Task: estimate the r2SCAN+rVV10 result for double-layer CuSe2Cl (remark: this method failed a lab check: normal stiffness).
Answer: normal stiffness per unit area 55.4 GPa/nm